Simulation summary

Nb₂CS₂ (#166); vdW-DF3-opt2; ρ 5.56 g/cm^3; Fermi-level density of states 0.16 per eV per atom
Zr₂BiSb₃ (#11); DFT (r2SCAN); ρ 8.42 g/cm^3; energy relative to competing phases 35 meV/atom; atomisation energy per atom 4.11 eV per atom; Fermi-level density of states 0.21 per eV per atom
Zr₂BS MAX phase; DFT (r2SCAN); ρ 5.65 g/cm^3; energy relative to competing phases -50 meV/atom; atomisation energy per atom 6.51 eV per atom; Fermi-level density of states 0.40 per eV per atom
Li₆Zr₂O₇ (#15); DFT (r2SCAN); ρ 3.57 g/cm^3; energy relative to competing phases -14 meV/atom; atomisation energy per atom 5.49 eV per atom